hybrid DFT (HSE06) predicts that Cs2Li2ZrS4 (C222) has a calculated energy band gap of 3.92 eV.
r²SCAN+rVV10 with HSE06 band edges gives tetragonal AgInSe2(101) on cubic SrO(100) a valence-band offset (AgInSe2 minus SrO) of 0.70 eV and a conduction-band offset (AgInSe2 minus SrO) of -3.20 eV.